Ba₂CaSb₂ (No. 164) was studied in vdW-DF-cx, where its volume of the conventional unit cell equals 200.5 Å³ and its number of atoms in the cell equals 5.